Computed values

AgPd7Ge2 (I4/mmm, tetragonal) was studied in DFT (r2SCAN), where its energy of formation equals -0.3 eV/atom. Within DFT (r2SCAN), AlZr2Si (Amm2, orthorhombic) is found to have a resistivity times mean free path along worst axis of 23.7 ×10⁻¹⁶ Ω m². YSc2GeC (P4/mmm) was studied in DFT (r2SCAN), where its unscreened plasma energy of free electrons equals 3.09 eV, its lowest plasmon equals 14.84 eV, its interband onset equals 0.59 eV, its sunlight absorbed by an opaque piece equals 55 %, its daylight through a 10 nm film equals 30 % and its width of hyperbolic range equals 0.00 eV. Within DFT (r2SCAN), PtAg2O4 (C2/m, monoclinic) is found to have a states at the Fermi level of 0.19 per eV per atom. Within r2SCAN with HSE06 band edges, Ti on the Mg site in periclase (MgO) is found to have a transition level above valence band (+2/+1) of 3.40 eV, a transition level below conduction band (+2/+1) of 3.15 eV, a transition level above valence band (+1/0) of 5.01 eV and a transition level below conduction band (+1/0) of 1.53 eV. Holes in ordered Ge0.4375Si0.5625 (P1, triclinic) was studied in HSE06+SOC, where its highest power factor over relaxation time (300 K) equals 10 ×10¹⁰ W/(m K² s), its highest power factor over relaxation time (600 K) equals 34 ×10¹⁰ W/(m K² s) and its highest power factor over relaxation time (900 K) equals 59 ×10¹⁰ W/(m K² s). Within DFT (r2SCAN), GeF3 (R-3, rhombohedral) is found to have a bulk over shear modulus of 1.26, a longitudinal sound speed of 3.27 km/s, a transverse sound speed of 2.03 km/s, a mean sound speed of 2.24 km/s, a Debye temperature of 279 K and a minimum lattice thermal conductivity of 0.72 W/(m K). La4Sb2AsN2 (C2/m, monoclinic) was studied in r2SCAN+rVV10, where its mean interband ε2 from 800 to 2500 nm equals 3.7.